Simulation summary

| formula | symmetry | system | theory | remark | result |
|---|---|---|---|---|---|
| monoclinic HfO2 | P21/c | Al on Hf's site next to Ca on Hf's site | DFT-HSE06 | the host may rearrange around Al_Hf–Ca_Hf(-1) | trap level Et − Ev (1−/3−) 1.90 eV; trap depth Ec − Et (1−/3−) 3.78 eV |
| Cd7ZnTe8 | F-43m | Te on Cd's site, site 4a at 0 0 0 | DFT-HSE06 | further charges may be stable | trap level Et − Ev (2+/1+) 0.22 eV; trap depth Ec − Et (2+/1+) 1.39 eV; trap level Et − Ev (1+/0) 0.53 eV; trap depth Ec − Et (1+/0) 1.07 eV |
| h-BN | - | boron–carbon complex (B_N–C_N) | DFT-HSE06 | B_N–C_N(+3) may not be converged | trap level Et − Ev (3+/1+) 0.06 eV; trap depth Ec − Et (3+/1+) 5.49 eV |
| spinel AgIn5S8 | - | indium vacancy defect (v_In), site 4c at 0.25 0.25 0.25 | r2SCAN with HSE06 band edges | further charges may be stable | trap level Et − Ev (1+/3−) 0.65 eV; trap depth Ec − Et (1+/3−) 0.29 eV |
| MgGeP2 | I-42d | P on Ge's site | r2SCAN with HSE06 band edges | - | trap level Et − Ev (1+/0) 1.75 eV; trap depth Ec − Et (1+/0) 0.35 eV; trap level Et − Ev (0/1−) 1.91 eV; trap depth Ec − Et (0/1−) 0.20 eV |
| rhombohedral ordered Ba0.5Sr0.5O | R-3m | barium antisite on the strontium site (Ba_Sr) | r2SCAN with HSE06 band edges | - | trap level Et − Ev (1+/0) 0.68 eV; trap depth Ec − Et (1+/0) 3.33 eV |
| rhombohedral MgAl2Se4 | R-3m | aluminum antisite on the selenium site (Al_Se) | DFT-HSE06 | further charges may be stable | trap level Et − Ev (3+/2+) 0.54 eV; trap depth Ec − Et (3+/2+) 1.54 eV; trap level Et − Ev (2+/1+) 0.86 eV; trap depth Ec − Et (2+/1+) 1.22 eV; trap level Et − Ev (1+/1−) 1.20 eV; trap depth Ec − Et (1+/1−) 0.88 eV |
| Ga4GeSb2Te | I-42m | F on Te's site | DD-RSH-CAM | - | trap level Et − Ev (1+/1−) 0.64 eV; trap depth Ec − Et (1+/1−) 0.28 eV |
| wurtzite AlN | - | silicon–titanium complex (Si_Al–Ti_Al) | PBE0 | at or just beyond a band edge in HSE06 | trap level Et − Ev (1−/2−) 6.08 eV; trap depth Ec − Et (1−/2−) 0.24 eV |
| orthorhombic Zn2AlO2N | Cmc21 | substitutional lithium on the zinc site (Li_Zn) | DFT-HSE06 | further charges may be stable | trap level Et − Ev (0/1−) 1.39 eV; trap depth Ec − Et (0/1−) 1.92 eV |
| orthorhombic Hf2N2S | Immm | hydrogen in an interstitial position (H_i) | r2SCAN with HSE06 band edges | - | trap level Et − Ev (1+/1−) 2.02 eV; trap depth Ec − Et (1+/1−) 1.18 eV |
| cubic AlAs | - | silicon–silicon complex (Si_Al–Si_Al) | DFT-r2SCAN | - | trap level Et − Ev (2+/0) 1.48 eV |